First-principles data

Within HSE, Ba2PdSb2 in C2/m is found to have a computed energy gap of 0.00 eV.
Within HSE, Ge5Te6 in C2/c is found to have a computed energy gap of 0.35 eV.
Within HSE, bismuth cobalt oxide (Bi3CoO7) in Ama2 is found to have a computed energy gap of 1.36 eV.
Within HSE, the (101) surface of Ba2LaRh in P4/nmm (12.0 Å film) is found to have a computed energy gap of 0.00 eV.